Computed values

r²SCAN run on Ti2PbC (P63/mmc) finished: Δa/a (%) per 1% ΔV/V = 0.30, percent c-axis strain at 1% volumetric strain = 0.40
r²SCAN run on Cu2HgGeSeS3 (Cm, no. 8) finished: Δa/a (%) per 1% ΔV/V = 0.30, percentage b-axis strain at 1% volumetric strain = 0.33, percent c-axis strain at 1% volumetric strain = 0.34
r²SCAN run on D024 ZrPd3 (P63/mmc) finished: Δa/a (%) per 1% ΔV/V = 0.33, percent c-axis strain at 1% volumetric strain = 0.34